Simulation summary

ordered Sr0.5Ca0.5F2 in R-3m, F_i defect by r2SCAN with HSE06 band edges -> photoluminescence linewidth at room temperature for recombination of a conduction-band electron with the defect in charge state 0 0.94 eV
zinc sulphide (ZnS) in P3m1, V_S defect, site at 0 0 0.34, multiplicity 1, Wyckoff letter a by r2SCAN with HSE06 band edges (remark: further charges may be stable) -> photoluminescence linewidth at room temperature for recombination of a valence-band hole with the defect in charge state +1 0.58 eV
Y4BaSi5O17 in P2_1/m, Ba_Y defect, crystallographic site 4f, (x, y, z) = (0.35, 0.66, 0.02) by r2SCAN with HSE06 band edges (remark: further charges may be stable) -> photoluminescence linewidth at room temperature for recombination of a conduction-band electron with the defect in charge state 0 0.77 eV
Ba3SrSb2O9 in P-1, O vacancy, site 2i at 0.05 0.56 0.23 by r2SCAN with HSE06 band edges (remark: further charges may be stable) -> photoluminescence linewidth at room temperature for recombination of a conduction-band electron with the defect in charge state +1 0.73 eV
GaZn2PN4 in I-4, N_Zn defect, site at 0 0 0, multiplicity 2, Wyckoff letter a by r2SCAN with HSE06 band edges (remark: further charges may be stable) -> photoluminescence linewidth at room temperature for recombination of a conduction-band electron with the defect in charge state +1 0.58 eV
Ba2LaAg5S6 in C2/m, S vacancy, site 4i at 0.41 0 0.26 by r2SCAN with HSE06 band edges (remark: further charges may be stable; From another starting structure this defect rearranged the whole cell, so a lower form exists, its energies are upper limits, and its levels may be wrong) -> photoluminescence linewidth at room temperature for recombination of a conduction-band electron with the defect in charge state +2 0.47 eV
Al17O21N3 in P1, C on N's site, site 1a at 0.48 0.24 0.51 by r2SCAN with HSE06 band edges -> photoluminescence linewidth at room temperature for recombination of a valence-band hole with the defect in charge state -1 0.78 eV
alpha-Al2O3 in R-3c, B on Al's site by r2SCAN with HSE06 band edges -> photoluminescence linewidth at room temperature for recombination of a conduction-band electron with the defect in charge state +1 0.82 eV
M-yttrium niobate, V_O defect, crystallographic site 8f, atomic coordinates (0.25, 0.47, 0.2) by r2SCAN with HSE06 band edges (remark: further charges may be stable) -> photoluminescence linewidth at room temperature for recombination of a valence-band hole with the defect in charge state +1 0.65 eV
Sr6YAlB6O18 in R-3, La_Sr defect by r2SCAN with HSE06 band edges (remark: further charges may be stable) -> photoluminescence linewidth at room temperature for recombination of a valence-band hole with the defect in charge state -1 1.00 eV
Zn2HgTe3 in Cc, Te_i defect by r2SCAN+rVV10 with HSE06 band edges -> photoluminescence linewidth at room temperature for recombination of a conduction-band electron with the defect in charge state +1 0.27 eV
Al4SiO8 in C2/m, V_Si defect by r2SCAN with HSE06 band edges (remark: further charges may be stable) -> photoluminescence linewidth at room temperature for recombination of a conduction-band electron with the defect in charge state -3 0.81 eV
arsenopyrite (iron sulfarsenide), Cl_S defect by r2SCAN with HSE06 band edges -> photoluminescence linewidth at room temperature for recombination of a valence-band hole with the defect in charge state 0 0.23 eV
ScAsS3 in Pnma, Ge_As defect by r2SCAN+rVV10 with HSE06 band edges (remark: further charges may be stable) -> photoluminescence linewidth at room temperature for recombination of a conduction-band electron with the defect in charge state 0 0.28 eV
ordered CdTe0.5Se0.5 in P-4m2, V_Cd defect by r2SCAN+rVV10 with HSE06 band edges (remark: further charges may be stable) -> photoluminescence linewidth at room temperature for recombination of a valence-band hole with the defect in charge state -1 0.22 eV
MgCaSe2 in R-3m, Mg_i defect by r2SCAN with HSE06 band edges (remark: further charges may be stable) -> photoluminescence linewidth at room temperature for recombination of a valence-band hole with the defect in charge state +1 0.59 eV
Al4BaO7 in Pnma, K_Ba defect by r2SCAN with HSE06 band edges (remark: further charges may be stable) -> photoluminescence linewidth at room temperature for recombination of a conduction-band electron with the defect in charge state 0 0.80 eV
Ga2TeS2 in I41md, Ni on Ga's site by r2SCAN+rVV10 with HSE06 band edges -> photoluminescence linewidth at room temperature for recombination of a conduction-band electron with the defect in charge state 0 0.28 eV
ferroelectric orthorhombic hafnia, Pd_Hf defect by DFT-HSE06 -> photoluminescence linewidth at room temperature for recombination of a conduction-band electron with the defect in charge state -1 0.70 eV
GaLa3O6 in Cmc2_1, Cl_O defect, site at 0 0.45 0.7, multiplicity 4, Wyckoff letter a by r2SCAN with HSE06 band edges -> photoluminescence linewidth at room temperature for recombination of a valence-band hole with the defect in charge state -1 0.75 eV
Zn2Li3SbO6 in C2/m, Si_Sb defect by r2SCAN with HSE06 band edges (remark: further charges may be stable) -> photoluminescence linewidth at room temperature for recombination of a conduction-band electron with the defect in charge state 0 0.71 eV
matlockite-type neodymium oxychloride, F_O defect by r2SCAN with HSE06 band edges -> photoluminescence linewidth at room temperature for recombination of a valence-band hole with the defect in charge state 0 0.50 eV
In2O3 in Pbcn, S on O's site, site 8d at 0.15 0.39 0.4 by r2SCAN with HSE06 band edges (remark: further charges may be stable) -> photoluminescence linewidth at room temperature for recombination of a conduction-band electron with the defect in charge state +1 0.51 eV
zinc-blende cadmium sulphide, Co_Cd defect by r2SCAN with HSE06 band edges -> photoluminescence linewidth at room temperature for recombination of a conduction-band electron with the defect in charge state +1 0.29 eV